Computed values

crystal	space group	case	method	remark	result
Ta2MoS5Se	Cm	+4.5% shear, axes [100] and [010]	rVV10	-	calculated E_gap 0.00 eV
(110)-oriented Mn3Pt2Ni5 surface	Pmmm	slab thickness = 6.3 Å	DFT-PBEsol	-	surface energy 2.08 J/m2
Ni2CoSi	P4/mmm	-	DFT (r2SCAN)	metallic, and in good metals electrons carry most of the heat	Pugh's ductility index (B/G) 1.81; P-wave velocity V_P 7.03 km/s; transverse sound velocity 3.97 km/s; average acoustic velocity 4.41 km/s; Debye temp. 601 K; minimum lattice thermal conductivity κ_min 1.7 W/m·K
Sc3Ru3Ge2As	P-62m	-	DFT (r2SCAN)	-	interband part of Im ε(ω) at a photon energy of 0.5 eV 7.8; interband part of Im ε(ω) at a photon energy of 0.75 eV 7.3; interband part of Im ε(ω) at a photon energy of 1 eV 14; interband part of Im ε(ω) at a photon energy of 1.25 eV 18; interband part of Im ε(ω) at a photon energy of 1.5 eV 20; interband part of Im ε(ω) at a photon energy of 2 eV 19
CuCrF6	P-1	-	r²SCAN+U	-	ΔE_hull 0.0 meV per atom; calculated density 4.08 g/cc
AgZn2InTe4	I-42m	-	r²SCAN+rVV10	without LO-TO splitting	highest-frequency Γ mode without LO–TO splitting 181 1/cm
NiAgAl2	P4/mmm	-	DFT (r2SCAN)	-	interband part of Im ε(ω) at a photon energy of 3 eV 12; interband part of Im ε(ω) at a photon energy of 5 eV 7.7
Zr6Sn2O	P-3m1	-	r²SCAN+rVV10	doubtful: it includes the strain energy of another functional's geometry	formation energy -1.03 eV/atom
CuBSe2	Pna21	Cu vacancy (V_Cu)	r²SCAN with HSE06 band edges	-	(0/-) level relative to the valence band maximum 0.07 eV; (0/-) level's depth below the conduction band minimum 2.54 eV
Ti8Al2C3N3	P-3m1	-	DFT (r2SCAN)	-	elastic modulus c11 408 GPa; elastic modulus c12 88.4 GPa; elastic modulus c13 102 GPa; elastic modulus c33 359 GPa; elastic modulus c44 154 GPa; elastic modulus c14 2.8 GPa
BiO2	I4/m	-	DFT (r2SCAN)	-	interband part of Im ε(ω) at a photon energy of 0.5 eV 20; interband part of Im ε(ω) at a photon energy of 0.75 eV 3.7; interband part of Im ε(ω) at a photon energy of 1 eV 0.99; interband part of Im ε(ω) at a photon energy of 1.25 eV 0.48; interband part of Im ε(ω) at a photon energy of 1.5 eV 0.15; interband part of Im ε(ω) at a photon energy of 2 eV 0.59
C12H9NO4	P-1	-	r²SCAN+rVV10	-	ΔE_hull 255 meV per atom; atomization energy per atom 5.26 eV/atom; calculated density 1.55 g/cc
Rb2NbF6	P-3m1	-	DFT (r2SCAN)	-	phonon free energy at 50 K 38 meV per atom; phonon free energy at 100 K 34 meV per atom; phonon free energy at 200 K 14 meV per atom; phonon free energy at 298 K -16 meV per atom; phonon free energy at 600 K -149 meV per atom; phonon free energy at 1000 K -383 meV per atom
stibioclaudetite (SbAsO3)	-	mobile electrons	HSE06 + spin-orbit coupling	-	S at carrier concentration 1e+18 cm⁻³ and T = 300 K -554 μV K⁻¹; S at carrier concentration 1e+19 cm⁻³ and T = 300 K -357 μV K⁻¹; S at carrier concentration 1e+20 cm⁻³ and T = 300 K -174 μV K⁻¹; S at carrier concentration 1e+21 cm⁻³ and T = 300 K -52 μV K⁻¹
LiMgSb	P4/nmm	temperature: 900, bands: hse06, carriers: holes, doping: 19	AMSET without the carriers' screening of phonons (r²SCAN's bands fitted to HSE06's, with spin-orbit coupling)	-	p-type carrier mobility at 900 K computed with AMSET 6 cm² V⁻¹ s⁻¹; hole mobility μ_h at 900 K along the second-highest-mobility axis (AMSET) 7 cm² V⁻¹ s⁻¹; relative contribution of polar optical phonons to hole scattering in the pure crystal at 900 K 93 %; polar optical phonon scattering rate of holes in the pure crystal at 900 K 557.6 per ps; μ_p from AMSET at 900 K and 10¹⁹ holes/cm³ 6 cm² V⁻¹ s⁻¹; p-type conductivity at p = 10¹⁹ cm⁻³ and 900 K (AMSET) 9 S/cm
K3VO2(SO4)2	P21	-	DFT (r2SCAN)	-	elastic modulus c44 11.3 GPa; elastic modulus c55 10.4 GPa; elastic modulus c66 12.0 GPa; elastic modulus c15 -3.1 GPa; elastic modulus c25 2.6 GPa; elastic modulus c35 -5.0 GPa
Mg2In3Ga4	P-1	-	DFT (r2SCAN)	-	calculated density 5.75 g/cc
ordered Cd0.5Hg0.5Se	R3m	-	DFT (r2SCAN)	-	lowest Γ-point phonon frequency excluding acoustic modes (imaginary reported as negative) 24.90 1/cm; lattice thermal conductivity κ_⊥ (normal to c) at 300 K 1.424 W/m·K
Cs2AlP3O10	P21/c	-	DFT (r2SCAN)	-	hole effective mass at 2 degrees from the crystallographic c direction 3.9 m₀; hole effective mass m_h* at 2° from the (100) normal 14 m₀; m_h* along b 19 m₀
(001)-oriented Ni8Sb surface	I4/mmm	slab thickness = 5.4 Å	PBEsol+DMFT	-	maximum PM-phase persistent d-shell moment 0.487 μ_B; largest instantaneous d-electron local moment 1.027 μ_B; mass enhancement m*/m 2.952
In5As3O3	Pmm2	-	DFT (r2SCAN)	-	formation energy -0.77 eV/atom
ordered In0.5Al0.5N	Pna21	neutral In vacancy (V_In), in the indium-rich limit	DFT (r2SCAN)	-	unrelaxed formation energy E_f 6.77 eV; total moment difference (final − initial) 3 μ_B
TlInMo2O8	P-3m1	-	DFT-PBEsol	-	volume 18.3 A^3/atom
CdSnZn2Te4	I-4	-	LMBJ	-	direction-averaged hole mass m_h (harmonic mean) 0.573 m₀
Cs2CoRhS4	Fddd	-	hybrid DFT (HSE06)	-	calculated E_g^dir 1.13 eV
YCo4Zn	F-43m	-	DFT (r2SCAN)	-	real permittivity ε′ at 633 nm -9.4; imaginary dielectric function ε_2(633 nm) 19
SrZnBi2	Cmcm	-	r²SCAN+rVV10, with independent particles	-	imaginary part of the film's refractive index at 193 nm 1.97; film n at 193 nm 0.75; layer thickness d (OD = 3, λ = 193 nm) 58 nm
La7PS5	Cmcm	-	r²SCAN+rVV10	-	DOS at E_F 0.48 per eV per atom
(10-1)-oriented CrSiF6 surface	P-1	F termination above F and F	r²SCAN+U	-	surface energy 0.35 J/m2
Ca5Ge2As2	Cmce	-	r²SCAN+rVV10	-	ΔE_hull 57 meV per atom; atomization energy per atom 3.87 eV/atom; calculated density 3.55 g/cc
SrLaCuTe2Se	Cmcm	-	r²SCAN+rVV10	-	mean net atomic charge of Sr from Bader analysis 1.51 e; mean net atomic charge of La from Bader analysis 1.73 e; mean net atomic charge of Cu from Bader analysis 0.20 e; mean net atomic charge of Te from Bader analysis -1.11 e; mean net atomic charge of Se from Bader analysis -1.21 e
scandium orthoniobate	Cmmm	-	SevenNet-l3i5 (machine-learned potential)	-	formation energy -2.96 eV/atom